Computed values

Q: What does r2SCAN meta-GGA give for orthorhombic Zn2TcO4 (space group C2221)?
A: The maximum local magnetic moment is 1.39 μ_B, the magnetization is 0.00 T and the energy by which FM order is favored over the best competing order is -34 meV per magnetic atom.

Q: What does r²SCAN+rVV10 give for IrTe$_5$ (space group C2/m, No. 12)?
A: The g(E$_F$) is 0.49 per eV per atom.

Q: What does PET-OMAD-S (machine-learned potential) give for Hg2GeSiAs4 (space group P1)?
A: The speed of sound (shear waves, polycrystal) is 1.724 km/s and the elastic-constant Debye temperature T$_D$ is 197.5 K.

Q: What does r2SCAN meta-GGA give for Ni$_2$LaSr (space group Amm2, No. 38)?
A: The g(E$_F$) is 0.87 per eV per atom.